PtTe2 (platinum telluride) (P-3m1) (scheme: MBD-FI, parts: layers) was studied in HSE06 without dispersion (on r2SCAN+rVV10's structures), where its exfoliation energy in HSE06 without a dispersion term equals 3.0 meV/Å².